| Crystal | Space group | Case | Method | Remark | Result |
|---|---|---|---|---|---|
| α-V2O5 | Pmmn | neutral O vacancy, site 4e at 0.25 0.1 0.49, O-rich | r2SCAN+rVV10 | - | unrelaxed formation energy 3.85 eV; change of net moment 2 μB |
| MgTi6S12 | C2/m | - | r2SCAN meta-GGA | metallic, and in good metals electrons carry most of the heat | bulk over shear modulus 1.48; longitudinal sound speed 5.37 km/s; transverse sound speed 3.20 km/s; mean sound speed 3.54 km/s; Debye temperature 391 K; minimum lattice thermal conductivity 0.90 W/(m K) |
| glassy 74.2SnO2·17In2O3·8.8Ga2O3 | - | - | r2SCAN+rVV10 | a learned potential made the glass | Cahill-Pohl minimum thermal conductivity at 300 K 0.95 W/(m K); Cahill-Pohl minimum thermal conductivity at high temperature 1.1 W/(m K); longitudinal speed of sound 5.21 km/s; transverse speed of sound 2.63 km/s |
| InIr2Mg2Sc5 | P4/mbm, tetragonal | - | r2SCAN meta-GGA | - | resistivity times mean free path along worst axis 20.7 ×10⁻¹⁶ Ω m² |
| Hg2Na2CsF7 | I4/mmm, tetragonal | - | HSE06 hybrid DFT | - | calculated band gap 2.78 eV |
| LaAuInGa2 | Imm2 | - | r2SCAN meta-GGA | - | quadrupole coupling size (In) 208 MHz; highest NQR line (In) 32.5 MHz |
| Ti3Ga2Al | Cmmm | (110) surface, ending in half a plane of Al over Ti | r2SCAN meta-GGA | - | outer atoms move out from slab middle (Al) -0.10 Å |
| titanium trisulfide (TiS3) | P2_1/m, monoclinic | - | r2SCAN+D3(BJ) | - | formation energy -1.25 eV per atom |
| lead hexafluorozirconate (PbZrF6) | Cmme, orthorhombic | - | HSE06 hybrid DFT | - | calculated band gap 6.61 eV |
| Nb6Ni16Si7 | Fm-3m | - | r2SCAN meta-GGA | - | nearest neighbours (Ni–Si) 2.26 Å; nearest neighbours (Nb–Ni) 2.69 Å |
| IrRuTiCd | Imm2, orthorhombic | - | GGA-PBEsol | - | volume 15.1 Å³ per atom |
| InAg2F5 | Pnma, orthorhombic | - | r2SCAN meta-GGA | - | energy above hull 0.0 meV/atom; cohesive energy 3.58 eV/atom; density 6.62 g/cm³ |